- BeMg3Te4 [P-43m]: MACE-MPA-0 (machine-learned potential) volume 31.0 Å³/atom